{"compound": "NbO2I", "space_group": "Pnma, no. 62", "system": "atomically thin sheet, 1 layer", "method": "TASK", "spectral absorptance of the suspended film at a wavelength of 589 nm [%]": 1.378, "spectral absorptance of the suspended film at a wavelength of 193 nm [%]": 13.96}